DFT results

Q: What does r2SCAN meta-GGA give for D019 Al3Ti?
A: The electron–phonon coupling constant λ is 0.42, the partial λ of the lowest three phonon branches relative to λ_tot is 30 %, the superconducting transition temperature is 0.72 K, the T_c^aniso is 0.97 K, the superconducting transition temperature from the McMillan formula is 0.82 K and the superconducting transition temperature from the Allen–Dynes formula is 0.83 K.

Task: estimate the HSE06 + SOC result for electrons in SiTe [Cmc21].
Answer: S at carrier concentration 1e+18 cm⁻³ and T = 900 K -484 μV/K, S at carrier concentration 1e+19 cm⁻³ and T = 900 K -362 μV/K, S at carrier concentration 1e+20 cm⁻³ and T = 900 K -178 μV/K and S at carrier concentration 1e+21 cm⁻³ and T = 900 K -84 μV/K

Task: estimate the r2SCAN meta-GGA result for AuCa2C6 [P-3m1].
Answer: mass per unit volume 4.55 g/cm3, formation energy with respect to competing phases 20 meV per atom, cohesive energy 6.17 eV atom⁻¹ and N(E_F) 0.25 per eV per atom

Task: estimate the r2SCAN meta-GGA result for MnCuNaSe2S [Cmcm].
Answer: magnitude of e²qQ/h at the Cu site 2.35 MHz, highest ν_NQR(Cu) 1.23 MHz, electric field gradient V_zz at Mn 2.12 ×10²¹ V/m², electric field gradient asymmetry η at the manganese nucleus 0.11, magnitude of e²qQ/h at the Mn site 16.9 MHz and highest ν_NQR(Mn) 5.07 MHz

Task: estimate the r2SCAN meta-GGA result for PbAu3Pd4 [I4/mmm].
Answer: palladium 4d occupation number per atom 9.4, Pd 4d-band center vs. E_F (occupied states) -2.56 eV, gold 5d occupation number per atom 9.7, Au 5d-band center vs. E_F (occupied states) -4.19 eV, lead 6s occupation number per atom 1.6 and Pb 6s-band center vs. E_F (occupied states) -9.21 eV

Q: What does r2SCAN meta-GGA give for CuAgAl2O4 [P-6m2] (1 + 1 superlattice)?
A: The volume per atom is 10.5 Å^3/atom.

Task: estimate the HSE06 hybrid DFT result for O vacancy in ceria (CeO2) [Fm-3m] (remark: a lower state of v_O(+1) may be missing).
Answer: (+2/+1) CTL above the VBM 2.85 eV and (+2/+1) CTL below the CBM 0.67 eV

Q: What does r2SCAN meta-GGA give for AgCu3 [Pmmm]?
A: The elastic constant C44 is 85.9 GPa, the elastic constant C55 is 46.0 GPa and the elastic constant C66 is 81.6 GPa.

Q: What does r2SCAN+rVV10 give for AuGeTe [Pmn21]?
A: The partial DOS of Au 5d states at E_F per eV and Au atom is 0.12, the partial DOS of Ge 4s states at E_F per eV and Ge atom is 0.096, the partial DOS of Ge 4p states at E_F per eV and Ge atom is 0.29, the partial DOS of Te 5s states at E_F per eV and Te atom is 0.010 and the partial DOS of Te 5p states at E_F per eV and Te atom is 0.35.

Task: estimate the r2SCAN with HSE06 band edges result for a Cu monovacancy in ZrCu2Na2S4 [C2/m] (growth conditions giving the lowest defect formation energy) (remark: further charges may be stable).
Answer: formation energy (charge -1, Fermi level at VBM) 0.93 eV

Q: What does r2SCAN+U give for Ni2GeF8 [C2/m]?
A: The electric field gradient V_zz at Ni is -3.62 ×10²¹ V/m², the electric field gradient asymmetry η at the nickel nucleus is 0.78, the magnitude of e²qQ/h at the Ni site is 14.2 MHz, the highest ν_NQR(Ni) is 7.78 MHz, the electric field gradient V_zz at Ge is 2.62 ×10²¹ V/m² and the electric field gradient asymmetry η at the germanium nucleus is 0.42.

Task: estimate the HSE06 + SOC result for conduction electrons in Al2GaCu3Se6 [C2].
Answer: highest power factor normalised by the relaxation time at 300 K 1.6 ×10¹⁰ W/(m K² s), highest power factor normalised by the relaxation time at 600 K 4.2 ×10¹⁰ W/(m K² s) and highest power factor normalised by the relaxation time at 900 K 7.3 ×10¹⁰ W/(m K² s)